Simulation summary

We ran DFT-r2SCAN on ScInSe2 (R-3m) and found that its unit-cell volume (hexagonal axes, 12 atoms) is 306.8 Å³ and its volume per atom is 25.56 Å³. When Ni3Zn3Ge (R-3m) is calculated with DFT-HSE06, the volume of the unit cell (hexagonal axes) is 276.7 Å³ and the number of formula units Z is 3. We ran DFT-r2SCAN on NaSeO4 (P-1) and found that its cell volume V is 168.8 Å³ and its number of formula units Z is 2. We ran DFT-PBEsol on Pd2CuSn (P-6m2) and found that its unit cell volume is 70.49 Å³, its number of atoms in the cell is 4 and its volume per atom is 17.62 Å³. We ran r2SCAN+rVV10 on K5Te3 (I4/m) and found that its volume of the unit cell (32 atoms) is 1183 Å³. We ran DFT-PBE on WMo3N4 (P2/m) and found that its unit cell volume (8 atoms) is 80.78 Å³. When NaIF2 (R-3m) is calculated with DFT-PBEsol, the cell volume (hexagonal axes) is 270.8 Å³, the number of formula units Z is 3 and the volume per atom is 22.57 Å³. We ran PBE+D3(BJ) on WReS2Se2 (P3m1) and found that its cell volume (6 atoms) is 109.3 Å³. We ran GFN1-xTB (tight binding) on Nb (niobium metal) and found that its unit cell volume (2 atoms) is 38.10 Å³. We ran r2SCAN+rVV10 on K2As3 (Fmmm) and found that its volume of the conventional unit cell is 1232 Å³ and its number of formula units Z is 8. We ran DFT-PBEsol on Fe2CoNi (F222) and found that its volume of the conventional unit cell (16 atoms) is 173.3 Å³ and its volume per atom is 10.83 Å³. When ZrTiSi2 (Pm) is calculated with MACE-MPA-0 (machine-learned potential), the cell volume V (16 atoms) is 260.3 Å³ and the volume per atom is 16.27 Å³. We ran DFT-r2SCAN on Sc3AgN (I4/mcm) and found that its unit cell volume (Z = 4) is 343.0 Å³. We ran DFT-PBEsol on Ga3AlP2As2 (Cm) and found that its cell volume is 342.9 Å³ and its number of atoms in the cell is 16. We ran MACE-MPA-0 (machine-learned potential) on SnPb4Si (P3m1) and found that its volume of the conventional unit cell (12 atoms) is 441.6 Å³. We ran r2SCAN+rVV10 on BaMgSn (P4/nmm) and found that its unit cell volume (Z = 2) is 196.3 Å³ and its volume per atom is 32.72 Å³. When K2TeI3Br (Fmm2) is calculated with DFT-HSE06, the cell volume (Z = 4) is 1238 Å³ and the volume per atom is 44.20 Å³. We ran DFT-r2SCAN on AuGeAs (R3m) and found that its conventional cell volume (hexagonal axes, 9 atoms) is 217.9 Å³. When Be2AlGaSi2As6 (P1) is calculated with MACE-MPA-0 (machine-learned potential), the conventional cell volume is 249.9 Å³ and the number of formula units Z is 1. We ran r2SCAN+rVV10 on Ti6ZnSb (P-6m2) and found that its cell volume V is 134.2 Å³ and its number of atoms in the cell is 8. We ran revPBE on h-yttrium indate and found that its unit-cell volume is 439.2 Å³, its number of atoms in the cell is 30 and its volume per atom is 14.64 Å³. We ran MACE-MPA-0 (machine-learned potential) on Cs2NaInI4 (P2/m) and found that its conventional cell volume is 393.8 Å³ and its number of formula units Z is 1. We ran DFT-PBEsol on Hg5Se3Te2 (R3m) and found that its unit cell volume (hexagonal axes) is 931.9 Å³ and its number of atoms in the cell is 30. When Gd3ONSe2 (C2/m) is calculated with DFT-r2SCAN, the cell volume (28 atoms) is 600.0 Å³ and the volume per atom is 21.43 Å³.